First-principles data

hexagonal close-packed molybdenum was studied in MACE-MPA-0 (machine-learned potential), where its cell volume V (2 atoms) equals 32.40 Å³. Dy2SiTe [R-3m] was studied in GGA-PBE, where its cell volume V (hexagonal axes) equals 327.4 Å³, its number of atoms in the cell equals 12 and its volume per atom equals 27.28 Å³. Ag2Ba2SeTeF2 [P4mm, no. 99] was studied in HSE, where its cell volume V equals 191.6 Å³ and its number of atoms in the cell equals 8. Si53Sb [F-43m, no. 216] was studied in HSE, where its cell volume V (Z = 4) equals 4380 Å³ and its volume per atom equals 20.28 Å³. Within GFN1-xTB (tight binding), AlB7N8 [Pmm2, no. 25] (remark: doubtful: it relaxed to a cell whose proportions differ from the given one's by over 8%) is found to have a cell volume V of 169.5 Å³, a number of formula units Z of 1 and a volume per atom of 10.59 Å³. PtMgLiGe [F-43m, no. 216] was studied in r²SCAN, where its cell volume V (Z = 4) equals 237.9 Å³. Within GFN1-xTB (tight binding), Ti7C3N4 [I4mm, no. 107] is found to have a cell volume V of 265.7 Å³ and a number of formula units Z of 2. InSb2 [P-3m1] was studied in HSE, where its cell volume V equals 86.63 Å³ and its number of formula units Z equals 1. M-yttrium tantalate was studied in GGA-PBE, where its cell volume V equals 301.0 Å³ and its number of atoms in the cell equals 24. CuY8Te4Se3 [R-3m, no. 166] was studied in r²SCAN+rVV10, where its cell volume V (hexagonal axes) equals 1268 Å³, its number of atoms in the cell equals 48 and its volume per atom equals 26.42 Å³. Hf8B3C5 [I4/mmm, no. 139] was studied in MACE-MPA-0 (machine-learned potential), where its cell volume V equals 424.0 Å³ and its number of formula units Z equals 2. CaSr2 [I4/mmm, no. 139] was studied in r²SCAN+D4, where its cell volume V (Z = 2) equals 308.9 Å³.